Task: estimate the r2SCAN result for the (010) surface of beta-ZrSi (Cmcm).
Answer: γ_surf 2.13 J m-2

Q: What does PBEsol+DMFT give for Pt2Pd2Mg (Immm, no. 71)?
A: The long-time d-shell moment in the paramagnet (maximum over sites) is 0.047 Bohr magnetons, the largest instantaneous d-shell moment m_inst is 0.672 Bohr magnetons and the quasiparticle mass enhancement is 1.042.

Q: What does r2SCAN+U shifted to the HSE06 gap give for Na2LiMnF6 (P21/c)?
A: The long-wavelength refractive index is 1.45, the high-frequency dielectric constant is 2.11, the refractive index n (λ = 589 nm) is 1.47, the long-wavelength birefringence is 0.051, the birefringence value (Δn) at λ = 589 nm is 0.055 and the Abbe's number is 53.

Q: What does r2SCAN give for VOF4 (P2_1/m, no. 11)?
A: The computed energy band gap is 1.08 eV.

Q: What does r2SCAN give for Ho2Cu2In (P4/mbm, no. 127)?
A: The shear modulus μ is 35.4 GPa, the elastic modulus is 92.6 GPa, the Poisson's ratio ν is 0.31, the density ρ is 9.27 g/cm3, the B is 80.8 GPa and the elastic anisotropy (universal index) is 0.32.

Task: estimate the r2SCAN result for La2O(CN2)2 (C2/c, no. 15).
Answer: vibrational free energy at 50 K 93 meV per atom, vibrational free energy at 100 K 92 meV per atom, vibrational free energy at 200 K 82 meV per atom, vibrational free energy at 298 K 64 meV per atom, vibrational free energy at 600 K -22 meV per atom and vibrational free energy at 1000 K -188 meV per atom

Task: estimate the r2SCAN+rVV10 result for Sr2ZnSbAs (Cmc2_1, no. 36).
Answer: conduction-band effective mass 0.63 m_e

Q: What does r2SCAN give for TiCo5Bi (P-3, no. 147)?
A: The computed energy band gap is 0.00 eV.

Task: estimate the r2SCAN+rVV10 result for CuRhNi2Al2 (Amm2, no. 38).
Answer: computed energy band gap 0.00 eV

Task: estimate the HSE06 result for Au5In (C2/m, no. 12).
Answer: density of states N(E) averaged over approximately E_F ± 0.2 eV 0.234 states/eV per atom

Task: estimate the r2SCAN result for ScPd2Au (Pmmn, no. 59).
Answer: N(E_F) with SOC 0.39 per eV per atom

Task: estimate the HSE06+SOC result for an In0.9375Al0.0625As0.125P0.875/InAlAs (In fraction 0.5625) heterostructure, coherently strained to (001)-oriented InP.
Answer: barrier height for electrons going from the first layer to the second layer 0.117 eV, barrier height for holes going from the first layer to the second layer -0.185 eV, computed band gap E_g of the first layer 1.362 eV and computed band gap E_g of the second layer 1.293 eV

Task: estimate the r2SCAN with HSE06 band edges result for a chlorine-on-sulfur substitution (Cl_S) in Cu10Te4S13 (Cm, no. 8) (4b site (0.37, 0.37, 0.52), under growth conditions most favorable to the defect) (remark: further charges may be stable).
Answer: energy of formation for net charge +1 with the electron chemical potential at the VBM 1.47 eV, energy of formation for net charge 0 with the electron chemical potential at the VBM 0.79 eV and energy of formation for net charge -1 with the electron chemical potential at the VBM 1.77 eV

Q: What does r2SCAN+rVV10 give for ordered WTe0.5S1.5 (P-6m2, no. 187)?
A: The shear modulus μ is 39.5 GPa, the elastic modulus is 96.1 GPa, the Poisson's ratio ν is 0.22, the density ρ is 8.28 g/cm3, the B is 40.6 GPa and the elastic anisotropy (universal index) is 5.3.

Q: What does HSE06 give for Cs2Np2VSe6 (C2/m)?
A: The computed energy band gap is 1.41 eV.

Q: What does r2SCAN give for TbPO4 (P21/c)?
A: The K_0 is 139 GPa.

Task: estimate the r2SCAN+rVV10 result for Cs2CaCdI6 (P-3m1).
Answer: magnitude of C_Q(Ca) 0.112 MHz, highest nuclear quadrupole resonance frequency of calcium 0.024 MHz, V_zz at the Cd nucleus -0.38 ×10²¹ V/m², EFG asymmetry (Cd) 0.00, V_zz at the I nucleus 18.8 ×10²¹ V/m² and EFG asymmetry (I) 0.56

Q: What does r2SCAN give for the (101) surface plane of SrMg9Al2 (I4_1/amd, no. 141) (2 Mg termination above Al and, on the other side, Sr termination above 2 Mg)?
A: The averaged surface energy E_surf is 0.72 J m-2 and the mean surface stress (f_xx + f_yy)/2 (tension positive) is 1.1 N/m.

Q: What does PBEsol+DMFT give for CrRh6Ru (P4/mmm, no. 123)?
A: The long-time d-shell moment in the paramagnet (maximum over sites) is 1.820 Bohr magnetons, the largest instantaneous d-shell moment m_inst is 2.712 Bohr magnetons and the quasiparticle mass enhancement is 1.903.

Q: What does HSE06 give for Gd3GaC (Pm-3m)?
A: The magnetic moment is 4.23 μB/atom.

Q: What does r2SCAN give for Ca2Zn5Sn (Cmcm, no. 63)?
A: The spectral width of the indefinite-permittivity range is 0.00 eV and the ⟨ε_2^inter⟩ (800–2500 nm) is 42.

Q: What does r2SCAN with HSE06 band edges give for a molybdenum-on-tantalum substitution (Mo_Ta) in Ta2Pt3Se8 (Pbam, no. 55) (remark: further charges may be stable)?
A: The ZPL position for hole capture by a center of charge 0 is 0.81 eV, the lattice relaxation energy for hole capture by the 0 charge state is 0.10 eV, the peak emission energy E_em for hole capture at charge 0 (if radiative) is 0.71 eV and the PL band width W(300 K) for hole capture by the 0 state is 0.17 eV.

Q: What does r2SCAN give for ordered Y3CTe0.5Se1.5 (C2/m, no. 12)?
A: The computed energy band gap is 0.00 eV.

Task: estimate the G0W0@r2SCAN result for ZnFeRhO4 (Imma) (start: r²SCAN).
Answer: G₀W₀(r²SCAN) bandgap 1.93 eV, G0W0/r2SCAN lowest spin-allowed direct bandgap 1.94 eV, spin splitting of the conduction band edge (r2SCAN+G0W0) 0.00 eV and valence band edge spin splitting (G0W0 on r2SCAN) 0.00 eV